| formula | space group | functional | highest polar longitudinal frequency [cm-1] |
|---|---|---|---|
| Mg$_{3}$ZnTe$_{4}$ | P$\bar{4}$3m | r2SCAN and r2SCAN+rVV10 | 296 |
| GaPSe$_{4}$ | P2$_{1}$/c | r2SCAN and r2SCAN+rVV10 | 475 |
| SnSeS | C2/m | r2SCAN and r2SCAN+rVV10 | 324 |
| cinnabar-type HgO | - | r2SCAN and r2SCAN+rVV10 | 641 |
| AuPO$_{4}$ | C2/c | r²SCAN | 1115 |
| AgScSeS | R3m | r²SCAN | 370 |
| Ga$_{4}$Al$_{2}$O$_{9}$ | P$\bar{3}$c1 | r²SCAN | 780 |
| NiRhNbO$_{6}$ | P4$_{2}$nm | r2SCAN+U and HSE06 | 798 |